Calculated properties

Task: estimate the r²SCAN result for inverse spinel Fe2MgO4 (#74).
Answer: density 4.58 g/cm^3, E_hull (compound itself excluded from the hull) -21 meV per atom and cohesive energy (E_coh) 5.27 eV atom⁻¹
In the lab, Fe2MgO4 (spinel, Fd-3m) shows a density of 4.52 g/cm³ (given as specific gravity).

Q: What does r²SCAN give for Co3Th (#166)?
A: The density is 11.23 g/cm^3, the E_hull (compound itself excluded from the hull) is 54 meV per atom and the cohesive energy (E_coh) is 5.07 eV atom⁻¹.

Task: estimate the r2SCAN+U result for LuMnO3 (#62).
Answer: density 8.38 g/cm^3

Task: estimate the r²SCAN result for PZn (#61).
Answer: density 4.66 g/cm^3, E_hull (compound itself excluded from the hull) 43 meV per atom and cohesive energy (E_coh) 2.68 eV atom⁻¹

Task: estimate the r²SCAN result for Co2CrTi3 (#65) (without spin polarization).
Answer: density 6.65 g/cm^3, cohesive energy (E_coh) 4.67 eV atom⁻¹ and DOS(EF) 0.608 per eV per atom

Task: estimate the r²SCAN result for cobalt-iron-aluminum-niobium metallic glass (50 at.% Co, 21 at.% Fe, 17 at.% Al and 12 at.% Nb) (remark: a learned potential made the glass; some cells are partly ordered).
Answer: density 7.56 g/cm^3

Q: What does r2SCAN+U give for AlFeO6Te (#163)?
A: The density is 5.52 g/cm^3 and the E_hull (compound itself excluded from the hull) is 70 meV per atom.

Task: estimate the r2SCAN+rVV10 result for amorphous gallium-germanium-tellurium (30 at.% Ga, 37 at.% Ge and 33 at.% Te) (remark: a learned potential made the glass).
Answer: density 5.364 g/cm^3, Young's modulus 51.417 GPa, CN_avg 3.577, avg. bond length 2.588 angstrom and energy of formation from the elements -0.062 eV atom⁻¹

Task: estimate the r²SCAN result for N6Ti3W (#147).
Answer: density 5.20 g/cm^3, cohesive energy (E_coh) 6.31 eV atom⁻¹ and DOS(EF) 0.28 per eV per atom

Q: What does r²SCAN give for As4LaRbRu4 (#123)?
A: The density is 7.28 g/cm^3, the E_hull (compound itself excluded from the hull) is -5 meV per atom, the cohesive energy (E_coh) is 4.82 eV atom⁻¹ and the DOS(EF) is 0.37 per eV per atom.

Task: estimate the r²SCAN result for CaGe3O13Sc4 (#173).
Answer: density 4.25 g/cm^3, E_hull (compound itself excluded from the hull) 116 meV per atom and cohesive energy (E_coh) 6.06 eV atom⁻¹

Q: What does r2SCANh give for Cd30RaS30Se (#148)?
A: The density is 6.00 g/cm^3 and the E_hull (compound itself excluded from the hull) is 104 meV per atom.

Task: estimate the r2SCAN+rVV10 result for amorphous Si53Ge32Ca15 oxide (remark: a learned potential made the glass).
Answer: density 2.957 g/cm^3, Young's modulus 60.976 GPa, average cation coordination 4.368, avg. bond length 1.830 angstrom and energy of formation from the elements -2.604 eV atom⁻¹

Task: estimate the r2SCAN+rVV10 result for amorphous Ge31As26S23Se20 (remark: a learned potential made the glass).
Answer: density 4.099 g/cm^3, Young's modulus 27.990 GPa, CN_avg 2.863, avg. bond length 2.385 angstrom and energy of formation from the elements -0.105 eV atom⁻¹

Task: estimate the rev-vdW-DF2 result for BiSb (#160).
Answer: density 8.17 g/cm^3 and DOS(EF) 0.04 per eV per atom
Measurements on BiSb (R-3m) find a density of 8.392 g/cm³ (284.15 K, specific gravity of Bi-Sb alloy).

Task: estimate the r²SCAN result for AuPt (#166).
Answer: density 19.92 g/cm^3, mean NN distance 2.831 angstrom, a-axis length 2.831 angstrom, cell length c 14.12 angstrom and mean bond length between the Pt site and its 12 nearest neighbours 2.849 angstrom

Q: What does r²SCAN give for Al3GaPSb3 (#38)?
A: The density is 4.203 g/cm^3, the mean NN distance is 2.531 angstrom, the a-axis length is 4.244 angstrom, the unit cell dimension b is 8.487 angstrom, the cell length c is 12.00 angstrom and the average distance d_avg from Al to the 4 nearest atoms is 2.601 angstrom.

Q: What does r²SCAN give for CaRu2Ga3 (Cmcm)?
A: The density is 6.93 g/cm^3.

Task: estimate the r²SCAN result for Ag14O37Sb12 (#143).
Answer: density 6.62 g/cm^3, E_hull (compound itself excluded from the hull) 52 meV per atom and DOS(EF) 0.06 per eV per atom

Q: What does r²SCAN give for MnTi2 (#139)?
A: The density is 5.66 g/cm^3, the E_hull (compound itself excluded from the hull) is 25 meV per atom, the cohesive energy (E_coh) is 4.26 eV atom⁻¹ and the DOS(EF) is 0.68 per eV per atom.

Q: What does r2SCAN+rVV10 give for a-Ta-Bi-Hf-O (cation ratio Ta:Bi:Hf = 57:22:21) (remark: a learned potential made the glass)?
A: The density is 8.345 g/cm^3, the Young's modulus is 96.067 GPa, the average cation coordination is 5.856, the avg. bond length is 2.078 angstrom and the energy of formation from the elements is -2.898 eV atom⁻¹.

Task: estimate the r2SCAN+U result for Bi3O7W (#5).
Answer: density 9.38 g/cm^3 and E_hull (compound itself excluded from the hull) 80 meV per atom

Task: estimate the r²SCAN result for cubic perovskite CsMgCl3 (Pm-3m).
Answer: density 3.362 g/cm^3, mean NN distance 2.744 angstrom, a-axis length 5.068 angstrom and mean bond length between the Mg site and its 6 nearest neighbours 2.534 angstrom
In experiments on CsMgCl3 (hexagonal, CsNiCl3 type, P63/mmc), the density is 3.09 g/cm³ (single crystal, X-ray density).

Q: What does r²SCAN give for Ca2InN4P (#31)?
A: The density is 4.09 g/cm^3, the E_hull (compound itself excluded from the hull) is 158 meV per atom and the cohesive energy (E_coh) is 4.50 eV atom⁻¹.